Simulation summary

DFT-r2SCAN run on CrS2 (space group Fd-3m) (remark: doubtful: it includes the strain energy of another functional's geometry) finished: ΔE vs. 1T structure = 21.76 meV per atom